formula & space group & functional & result \\
\hline
Sc$_3$IrCu & Cmcm & r²SCAN & bare conduction-electron plasma energy E$_p$ 3.50 eV; smallest principal value of unscreened ħω_p 3.02 eV; lowest-energy plasmon 13.10 eV; Q$_{LSP}$ (−ε′/ε″) at 633 nm 0.26; opaque-surface solar absorptance α$_{sol}$ 45 %; light transmittance τ$_v$ of a 10 nm layer 42 % \\
Y$_3$Pd$_2$Pt & P2$_1$/m & r²SCAN & bare conduction-electron plasma energy E$_p$ 3.41 eV; smallest principal value of unscreened ħω_p 2.77 eV; lowest-energy plasmon 11.54 eV; Q$_{LSP}$ (−ε′/ε″) at 633 nm 0.10; opaque-surface solar absorptance α$_{sol}$ 44 %; light transmittance τ$_v$ of a 10 nm layer 33 % \\
LaRh$_4$Ge$_6$ & I$\bar{4}$2m & r²SCAN & bare conduction-electron plasma energy E$_p$ 2.83 eV; smallest principal value of unscreened ħω_p 0.97 eV; lowest-energy plasmon 16.90 eV; opaque-surface solar absorptance α$_{sol}$ 51 %; light transmittance τ$_v$ of a 10 nm layer 19 %; width of the photon-energy range with hyperbolic dispersion 0.00 eV \\
SrRh$_2$Sb$_2$ & I4/mmm & r²SCAN & bare conduction-electron plasma energy E$_p$ 3.92 eV; smallest principal value of unscreened ħω_p 3.68 eV; lowest-energy plasmon 12.01 eV; opaque-surface solar absorptance α$_{sol}$ 48 %; light transmittance τ$_v$ of a 10 nm layer 35 %; width of the photon-energy range with hyperbolic dispersion 0.00 eV \\
Hf$_3$C$_2$ & R$\bar{3}$m & r²SCAN & bare conduction-electron plasma energy E$_p$ 3.62 eV; smallest principal value of unscreened ħω_p 3.10 eV; lowest-energy plasmon 20.57 eV; opaque-surface solar absorptance α$_{sol}$ 52 %; light transmittance τ$_v$ of a 10 nm layer 31 %; width of the photon-energy range with hyperbolic dispersion 0.00 eV \\
La$_3$Mg$_2$Au$_3$Sn & Amm2 & r²SCAN & bare conduction-electron plasma energy E$_p$ 2.61 eV; smallest principal value of unscreened ħω_p 1.90 eV; lowest-energy plasmon 11.72 eV; Q$_{LSP}$ (−ε′/ε″) at 633 nm 0.16; opaque-surface solar absorptance α$_{sol}$ 42 %; light transmittance τ$_v$ of a 10 nm layer 23 % \\
LaNi$_6$Cu$_6$ & Immm & r²SCAN & bare conduction-electron plasma energy E$_p$ 3.57 eV; smallest principal value of unscreened ħω_p 2.85 eV; lowest-energy plasmon 9.51 eV; Q$_{LSP}$ (−ε′/ε″) at 633 nm 0.20; opaque-surface solar absorptance α$_{sol}$ 37 %; light transmittance τ$_v$ of a 10 nm layer 24 % \\
Hf$_3$AlB$_8$ & P6/mmm & r²SCAN & bare conduction-electron plasma energy E$_p$ 4.04 eV; smallest principal value of unscreened ħω_p 3.58 eV; lowest-energy plasmon 22.54 eV; opaque-surface solar absorptance α$_{sol}$ 46 %; light transmittance τ$_v$ of a 10 nm layer 24 %; width of the photon-energy range with hyperbolic dispersion 0.00 eV \\
Cu$_5$Zn$_7$Ga & Imm2 & r²SCAN & bare conduction-electron plasma energy E$_p$ 5.25 eV; smallest principal value of unscreened ħω_p 4.75 eV; lowest-energy plasmon 12.72 eV; Q$_{LSP}$ (−ε′/ε″) at 633 nm 1.1; opaque-surface solar absorptance α$_{sol}$ 21 %; light transmittance τ$_v$ of a 10 nm layer 15 % \\
La$_2$Au$_2$Zn$_{15}$ & R$\bar{3}$m & r²SCAN & bare conduction-electron plasma energy E$_p$ 3.71 eV; smallest principal value of unscreened ħω_p 3.59 eV; lowest-energy plasmon 12.25 eV; Q$_{LSP}$ (−ε′/ε″) at 633 nm 0.30; opaque-surface solar absorptance α$_{sol}$ 32 %; light transmittance τ$_v$ of a 10 nm layer 17 % \\
La$_3$MgO & Pmmm & r2SCAN+rVV10 & bare conduction-electron plasma energy E$_p$ 3.66 eV; smallest principal value of unscreened ħω_p 3.25 eV; lowest-energy plasmon 11.18 eV; Q$_{LSP}$ (−ε′/ε″) at 633 nm 0.58; opaque-surface solar absorptance α$_{sol}$ 36 %; light transmittance τ$_v$ of a 10 nm layer 33 % \\
CaPd$_7$ & Fm$\bar{3}$m & r²SCAN & bare conduction-electron plasma energy E$_p$ 4.86 eV; lowest-energy plasmon 8.66 eV; Q$_{LSP}$ (−ε′/ε″) at 633 nm 0.54; opaque-surface solar absorptance α$_{sol}$ 31 %; light transmittance τ$_v$ of a 10 nm layer 29 %; absorptive part ε$_2$ of the interband dielectric function averaged from 800 to 2500 nm 47 \\
Ca$_2$Pd$_6$P$_3$ & P$\bar{6}$2m & r²SCAN & bare conduction-electron plasma energy E$_p$ 2.99 eV; smallest principal value of unscreened ħω_p 2.64 eV; lowest-energy plasmon 11.62 eV; Q$_{LSP}$ (−ε′/ε″) at 633 nm 0.02; opaque-surface solar absorptance α$_{sol}$ 45 %; light transmittance τ$_v$ of a 10 nm layer 25 % \\
ZrTaFeRu & P4mm & r²SCAN & bare conduction-electron plasma energy E$_p$ 4.21 eV; lowest-energy plasmon 20.63 eV; opaque-surface solar absorptance α$_{sol}$ 43 %; light transmittance τ$_v$ of a 10 nm layer 18 %; width of the photon-energy range with hyperbolic dispersion 0.00 eV; absorptive part ε$_2$ of the interband dielectric function averaged from 800 to 2500 nm 31 \\
La3MgIr2 & Ibam & r²SCAN & bare conduction-electron plasma energy E$_p$ 2.59 eV; smallest principal value of unscreened ħω_p 2.16 eV; lowest-energy plasmon 11.99 eV; Q$_{LSP}$ (−ε′/ε″) at 633 nm 0.27; opaque-surface solar absorptance α$_{sol}$ 47 %; light transmittance τ$_v$ of a 10 nm layer 41 % \\
Ca$_3$LaSe$_4$ & Cmmm & r2SCAN+rVV10 & bare conduction-electron plasma energy E$_p$ 3.19 eV; smallest principal value of unscreened ħω_p 2.98 eV; lowest-energy plasmon 1.31 eV; threshold photon energy ħω_ib for interband absorption 1.52 eV; width of the transparency window above the plasmon 0.21 eV; opaque-surface solar absorptance α$_{sol}$ 72 % \\